At the r2SCAN meta-GGA level, Rb<sub>2</sub>KMg<sub>2</sub>H<sub>7</sub> (#139) shows a ΔE<sub>hull</sub> of 2 meV per atom, a cohesive energy of 2.18 eV per atom and a theoretical density of 2.39 g/cc.